First-principles data

According to r2SCAN, Ga$_{4}$SrO$_{7}$ (space group C2/c) has an enthalpy of formation of -2.3 eV atom⁻¹.
According to HSE06, C$_{\mathrm{N}}$ in Al$_{0.5}$N$_{0.5}$ glass (remark: this method missed its lab check in oxides; a learned potential made the glass; often inside a band) has a standard deviation over sites of the vertical charge transition level above the VBM, charge +1 to +2 of 0.50 eV.
At the r2SCAN level, IrNiLaAs$_{2}$ (space group P4/nmm) shows a stiffness matrix element C$_{11}$ of 222 GPa, a stiffness matrix element C$_{12}$ of 99.6 GPa, a stiffness matrix element C$_{13}$ of 108 GPa, a stiffness matrix element C$_{33}$ of 231 GPa, a stiffness matrix element C$_{44}$ of 90.3 GPa and a stiffness matrix element C$_{66}$ of 82.9 GPa.
According to HSE12s+SOC, HgGa4Sb4Se (space group R3m) has a calculated max. energy gap near E$_{F}$ of 0.363 eV and a calculated gap between the highest occupied and lowest unoccupied levels of 0.363 eV.
At the vdW-DF3-opt2 level, IrBa$_{6}$O (space group P$\bar{3}$1m) shows an electronic DOS in a window of about ±0.2 eV centered on the Fermi energy of 0.921 states/eV per atom.
According to HISS, GaInNAs(11$\bar{2}$0) surface (space group R3m) (9.3 Å thin film) (remark: doubtful: it includes the strain energy of another functional's geometry) has a surface energy per unit area of 0.1 J m⁻².
According to r2SCAN, FeNi$_{2}$S$_{4}$ (space group Fd$\bar{3}$m) has a stiffness matrix element C$_{11}$ of 131 GPa, a stiffness matrix element C$_{12}$ of 67.7 GPa and a stiffness matrix element C$_{44}$ of 42.4 GPa.
According to r2SCAN, Ti$_{12}$Bi$_{15}$YO$_{48}$ (space group P1) has an electron DOS effective mass of 1.7 mₑ, an effective density of states in the conduction band at 300 K of 5.7e+19 per cm³, a CB1–CB2 separation of 0.16 eV, an effective mass (holes) of 4.1 mₑ, a DOS effective mass m*$_{DOS}$ (holes) of 3.7 mₑ and a N$_{v}$ at 300 K of 1.8e+20 per cm³.
At the r2SCAN level, GaAl3O6 (space group P-1) (at 600 K) shows a κ$_{ph}$ ∥ a of 9.7 W/m·K, a κ$_{ph}$ ∥ b of 12 W/m·K and a κ$_{ph}$ ∥ c of 8.7 W/m·K.
At the r2SCAN level, NaInMo2O8 (space group P-1) shows a K/G of 2.41, a longitudinal speed of sound of 3.75 km s⁻¹, a transverse wave speed c$_{T}$ of 1.94 km s⁻¹, a v$_{m}$ of 2.17 km s⁻¹, a Debye temp. of 257 K and a lower limit of lattice thermal conductivity of 0.68 W/m·K.
As measured, Pd4Si (amorphous) has a shear modulus of 35.5 GPa (293 K), a Young's modulus of 87 GPa, a Poisson's ratio of 0.4, a density of 10.25 g/cm³ and a bulk modulus of 182 GPa (298 K, derived from measured elastic constants). At the r2SCAN level, Pd$_{4}$Si (space group Fdd2) shows a modulus of rigidity of 23.4 GPa, a Young's modulus of elasticity of 66.8 GPa, a Poisson ratio (ν) of 0.43, a density of 9.90 g/cm3, a bulk modulus of elasticity of 152 GPa and a universal anisotropy index (5G_V/G$_{R}$ + K$_{V}$/K$_{R}$ − 6) of 3.3.
According to r2SCAN+rVV10, amorphous Ti92Hf8 oxide (remark: a learned potential made the glass) has a high-frequency dielectric constant ε$_{∞}$ of 5.54 and a static dielectric constant ε$_{0}$ of 28.3.
At the MS1 level, a neutral Nb-on-Ta antisite in TaNb4Ge3 (space group C2/c) (32-atom cell) shows an electronic DOS in a window of about ±0.4 eV centered on the Fermi energy of 0.533 states/eV per atom.
At the r2SCAN level, Sn$_{4}$Ca$_{5}$ (space group Pnma) shows an enthalpy of formation of -0.7 eV atom⁻¹.
According to r2SCAN, RuPtBaO$_{6}$ (space group P312) has a centroid of the Ba-projected phonon DOS of 86 1/cm, a centroid of the Pt-projected phonon DOS of 183 1/cm, a centroid of the Ru-projected phonon DOS of 248 1/cm and a centroid of the O-projected phonon DOS of 421 1/cm.
According to r2SCAN, InCu$_{2}$Pt$_{3}$ (space group Cmmm) has an intraband plasma frequency of 6.20 eV, a v$_{F}$,rms of 8.02 ×10⁵ m/s, a ρ·λ of 10.8 ×10⁻¹⁶ Ω m², a smallest principal plasma frequency of 5.84 eV, a plasma frequency along the direction where it is highest of 6.53 eV and a ρ$_{0λ}$ along the best axis of 10.5 ×10⁻¹⁶ Ω m².
At the r2SCAN level, PdNiLaSi$_{2}$ (space group I$\bar{4}$m2) shows a principal EFG component V$_{zz}$ at the La site of -0.43 ×10²¹ V/m², an EFG asymmetry parameter η at the La site of 0.00, a La quadrupolar coupling magnitude of 2.16 MHz, a highest La NQR frequency of 0.462 MHz, a principal EFG component V$_{zz}$ at the Ni site of 0.19 ×10²¹ V/m² and an EFG asymmetry parameter η at the Ni site of 0.00.
At the r2SCAN shifted to the HSE06 gap level, InBe$_{2}$NaF$_{8}$ (space group C2/m) shows a n(0) of 1.37, an ε$_{∞}$ of 1.87, a refractive index n (λ = 589 nm) of 1.37, a long-wavelength refractive-index anisotropy of 0.011, a birefringence at a wavelength of 589 nm of 0.011 and an Abbe value of 100.
According to r2SCAN, HgLi$_{2}$SiS$_{3}$Te (space group Cm) has an orientationally averaged effective hole mass (harmonic average) of 1.020 mₑ.
At the r2SCAN+rVV10 level, ordered Ga$_{0.25}$Al$_{0.75}$Sb (space group P$\bar{4}$3m) shows a centroid of the Ga-projected phonon DOS of 161 1/cm, a centroid of the Al-projected phonon DOS of 280 1/cm and a centroid of the Sb-projected phonon DOS of 123 1/cm.
According to r2SCAN+rVV10, UAgCaSe$_{4}$ (space group Imma) has a magnetic moment per atom of 0.0 μB/atom.
According to r2SCAN+rVV10, a tungsten carbide (10$\bar{1}$0)/lanthanum yttrium oxide (001) junction, lattice match 3 has a shortest film–substrate distance of 1.43 Å.
At the r2SCAN level, Ga$_{5}$Zn$_{3}$Ca$_{2}$ (space group P$\bar{4}$m2) shows a C$_{abs}$/V of a small sphere in water (400–700 nm) of 11 μm²/μm³ and a C$_{abs}$/V of a small sphere in water (700–1350 nm) of 5.5 μm²/μm³.
According to PET-OMat-S (machine-learned potential), alpha-Ge$_{3}$N$_{4}$ ((11$\bar{2}$0) in-plane biaxial strain of +3.6%, no out-of-plane cell relaxation) has a total energy per atom referenced to zero strain of 38.19 meV/atom and a mean in-plane stress (negative in compression) of 12.37 GPa.